* Nb2Cu3Al (P63/mmc): r²SCAN modulus of rigidity 80.0 GPa, Young's modulus 208 GPa, Poisson's ratio (μ) 0.30, volumetric mass density 7.94 g/cm^3, bulk modulus of elasticity 175 GPa, universal elastic anisotropy (AU) 0.09
* trigonal Li2SnN2 (#164): r²SCAN formation energy relative to the convex hull 0.0 meV atom⁻¹, cohesive energy per atom 3.57 eV/atom, volumetric mass density 5.34 g/cm^3, E_form (SOC) -0.371 eV/atom
* tetragonal Nb2GeSiSb2 (#115): r²SCAN absolute value of the nuclear quadrupole coupling constant of antimony 86.6 MHz, highest-frequency Sb NQR line 26.0 MHz
* Bi2Se2S (Immm): HSE06 with spin–orbit coupling c-axis Seebeck coefficient αc (undoped, T = 300 K) -11 μV K⁻¹, c-axis Seebeck coefficient αc (undoped, T = 600 K) -26 μV K⁻¹, c-axis Seebeck coefficient αc (undoped, T = 900 K) -33 μV K⁻¹